Calculated properties

V_O migration in Ba₂Ir₃O₉ (space group I23, no. 197) (path: the easiest) was studied in r²SCAN on a learned potential's paths, where its diffusion energy barrier equals 1.10 eV.

Within LDA, ScZr2Au3Al3 (space group Amm2) (+2% biaxial strain in the (001) plane, other dimensions held) is found to have a DOS within ~0.2 eV of EF of 0.439 states/eV per atom, an energy relative to the unstrained structure of 13.72 meV/atom and a ⟨σ∥⟩ (tension positive) of 5.845 GPa.

TaFe₂ (space group Fd-3m, no. 227) was studied in r2SCAN, where its C11 equals 304 GPa, its C12 equals 148 GPa and its C44 equals 121 GPa.

Sc3As2Te (space group I4/mmm) was studied in r2SCAN, where its R at λ = 450 nm equals 37 %, its R at λ = 550 nm equals 36 %, its R at λ = 633 nm equals 34 % and its R at λ = 650 nm equals 34 %.